Simulation summary

InAsO₄·H₂O (No. 2) / DFT-r2SCAN / average volume per atom: 11.0 Å^3/atom